tetragonal MnGaAl$_2$ (I4/mmm, #139) was studied in DFT-r2SCAN, where its net magnetic moment equals 0.00 μB/formula unit.
Within DFT-r2SCAN, monoclinic La$_5$Bi$_2$O$_{12}$ (C2/m, #12) is found to have a net magnetic moment of 0.00 μB/formula unit.